Simulation summary

With DFT-r2SCAN, we obtain for cubic Co₇Si (Im-3m, no. 229) a modulus of elasticity in shear of 101 GPa and a modulus of elasticity in tension of 261 GPa.

With r2SCAN+rVV10, we obtain for VSbSe4 (C2/m) a m_e* along b of 0.21 mₑ, an electron effective mass at 14° from the a axis of 1.3 mₑ and an electron effective mass along a direction 14° from the reciprocal axis c* of 8.8 mₑ.

With DFT-r2SCAN, we obtain for orthorhombic Cr₁₃V₃ (Amm2, no. 38) a net spin moment of 0.07 μB/atom.

With DFT-r2SCAN, we obtain for monoclinic Nb₂PbO₆ (C2/m, no. 12) (under biaxial strain of +1.5% in the (001) plane) (remark: without LO-TO splitting) a maximum zone-center phonon frequency (no LO-TO splitting) of 833 1/cm.

With r2SCAN+rVV10 with HSE06 band edges, we obtain for SrF₂(111) [Fm-3m] on a CaSe(100) [Fm-3m] substrate a valence band offset E_v(film) − E_v(substrate) of -5.17 eV and a conduction band offset E_c(film) − E_c(substrate) of 1.05 eV.

Calculations on cubic AlPtNb₆ (Pm-3, no. 200) with DFT-HSE06 yield a mean atomic volume of 17.1 Å^3/atom.

Calculations on triclinic Fe(CF₃SO₃)₂·6H₂O (P-1, no. 2) with r2SCAN+U+rVV10 yield a spin splitting between the valence band edges of 1.42 eV and an opposite-spin conduction band edge above the CBM of 0.23 eV.

With DFT-r2SCAN, we obtain for V4NiB4 (C2/m) a compression modulus of 282 GPa.

With r2SCAN+rVV10, we obtain for InSn5Se6 (C2/m) a C_abs/V of a small sphere in water (400–700 nm) of 9.0 μm²/μm³ and a C_abs/V of a small sphere in water (700–1350 nm) of 3.1 μm²/μm³.

With DFT-r2SCAN, we obtain for rhombohedral AlPd₃NiSi₃ (R3, no. 146) a heat of formation of -0.45 eV atom⁻¹.

With DFT-r2SCAN, we obtain for Se(As)⁰ in a sheet of MnAsSe₄ (simulation box of 36 atoms) an out-of-plane distance between the outermost atoms of 2.970 angstrom, a mean outward NN displacement Δr around the defect of 0.033 angstrom and a largest atomic shift in the host crystal of 0.040 angstrom.

Calculations on trigonal CrMgTeO₆ (P-31c, no. 163) with DFT-r2SCAN yield a plasma frequency of 1.50 eV, a Fermi-surface rms average of v_F of 1.88 ×10⁵ m/s, a product of electrical resistivity ρ and carrier mean free path λ of 43.3 ×10⁻¹⁶ Ω m², an ω_p,min of 1.21 eV, a ħω_p (max) of 1.96 eV and a resistivity–mean free path product along the best axis of 27.8 ×10⁻¹⁶ Ω m².

With r2SCAN+D4, we obtain for monoclinic C₃H₈S₂ (P2₁/c, no. 14) a density ρ of 1.35 g/cc and an energy relative to competing phases of 68 meV/atom.

Calculations on tetragonal Ga₅CoY (P4/mmm, no. 123) with DFT-r2SCAN yield a plasma frequency of 4.79 eV, a Fermi-surface rms average of v_F of 7.57 ×10⁵ m/s, a product of electrical resistivity ρ and carrier mean free path λ of 16.7 ×10⁻¹⁶ Ω m², an ω_p,min of 3.65 eV, a ħω_p (max) of 5.27 eV and a resistivity–mean free path product along the best axis of 14.0 ×10⁻¹⁶ Ω m².

Calculations on tetragonal CoIrTiGe (I-4m2, no. 119) (ε = +2% along [001], all other strain components zero) with DFT-r2SCAN yield a minimum optical phonon frequency ω_min at the Γ point (imaginary modes negative) of 115.2 1/cm.

Calculations on the VP–4H-SiC(0001) interface with r2SCAN with HSE06 band edges (remark: this method failed its lab check) yield an E_c − E_F at the interface of 0.49 eV and an E_F − E_v at the interface of 2.65 eV.

With DFT-r2SCAN, we obtain for tetragonal Pd₅Mn₂Mg (I4/mmm, no. 139) a modulus of elasticity in shear of 52.7 GPa, a modulus of elasticity in tension of 140 GPa, a Poisson ratio (ν) of 0.33, a density ρ of 9.21 g/cc, a bulk modulus of elasticity of 140 GPa and an elastic anisotropy index Aᵁ of 1.7.

Calculations on monoclinic CrMgO₄ (C2/m, no. 12) with DFT-r2SCAN yield a square root of the a-axis mean-square displacement of Mg at 298 K of 0.082 angstrom, a root mean square displacement (RMSD) of Mg along the crystallographic b axis at 298 K of 0.083 angstrom, a u_rms,∥c(Mg, 298 K) of 0.080 angstrom, a square root of the a-axis mean-square displacement of Cr at 298 K of 0.076 angstrom, a root mean square displacement (RMSD) of Cr along the crystallographic b axis at 298 K of 0.079 angstrom and a u_rms,∥c(Cr, 298 K) of 0.071 angstrom.

Calculations on hexagonal In₃PtY₃Si₂ (P-62m, no. 189) with DFT-r2SCAN yield a bulk resistivity times mean free path along the axis where the product is largest of 25.1 ×10⁻¹⁶ Ω m².

With a dielectric-dependent hybrid + SOC, we obtain for β-AlGaO3/β-AlIn0.5Ga0.5O3 on β-Ga2O3(−201) a conduction band offset E_c(second layer) − E_c(first layer) of -0.520 eV, a calculated band gap of the first layer of 6.054 eV and a calculated band gap of the second layer of 5.128 eV.

With r2SCAN+rVV10, we obtain for monoclinic PbCa₂SrCl₈ (P2/m, no. 10) an effective mass of electrons at an angle of 3° to [10−1] of 0.49 mₑ, an effective mass of electrons at an angle of 5° to [101] of 6.3 mₑ and a m_e* along b of 8.7 mₑ.

Calculations on Ti4PdAl (P4/mmm) with DFT-r2SCAN yield a ⟨V_Bader⟩(Pd) of 21.9 Å³ and a ⟨V_Bader⟩(Al) of 20.4 Å³.

Calculations on monoclinic EuFr₂P₂O₇ (C2/c, no. 15) with DFT-r2SCAN yield an electron effective mass along a direction 11° from the reciprocal axis c* of 0.37 mₑ, an electron effective mass at 11° from the a axis of 0.43 mₑ and a m_e* along b of 0.45 mₑ.

Calculations on cubic AlPtNiTi (F-43m, no. 216) with r2SCAN+rVV10 yield a heat of formation of -0.83 eV atom⁻¹.

Calculations on rhombohedral NiCoFe₆ (R-3m, no. 166) with DFT-r2SCAN yield a density of states at the Fermi level of 0.25 per eV per atom.

Calculations on Cs3Ca2PaTe6 (C2/m) with r2SCAN+rVV10 yield an electron effective mass m_n* (density of states) of 23 mₑ, an effective density of states for electrons at T = 300 K of 2.8e+21 cm^-3, an E_CB2 − E_CB1 of 0.13 eV, a valence-band hole effective mass of 2.3 mₑ, an effective hole mass for density of states calculations of 4.5 mₑ and a N_V (300 K) of 2.4e+20 cm^-3.

With r2SCAN+rVV10, we obtain for rhombohedral HgK₃Cs₃Cl₈ (R-3m, no. 166) a conduction-band effective mass parallel to the ab plane of 0.84 mₑ and a m_e*[001] of 0.95 mₑ.

With DFT-r2SCAN, we obtain for orthorhombic Al₃NbTi₂ (Cmmm, no. 65) a compression modulus of 132 GPa.

With r2SCAN+rVV10 with HSE06 band edges, we obtain for I4/mmm In(101) on P63mc ZnO(0001)A (remark: this method failed a lab check: a barrier's change between two metals on one substrate) an E_c − E_F at the interface of 0.0193 eV and an E_F − E_v at the interface of 2.50 eV. In the lab, In on ZnO shows a Schottky barrier for electrons of 0.3 eV (300 K, n-type, highest reported value).

With r2SCAN+rVV10, we obtain for orthorhombic Ag₂GeTe₂S (Cmc2₁, no. 36) a conduction-band effective mass of 0.12 mₑ.

Calculations on Pt2SbS4 (I41/a) with DFT-r2SCAN yield an average QTAIM charge of Pt of 0.33 e, an average QTAIM charge of Sb of 1.31 e and an average QTAIM charge of S of -0.49 e.

Calculations on orthorhombic In₄Cu₃Ca₈N₅ (Immm, no. 71) with DFT-r2SCAN yield an interband contribution to ε_2 at 3 eV of 13 and an interband contribution to ε_2 at 5 eV of 4.3.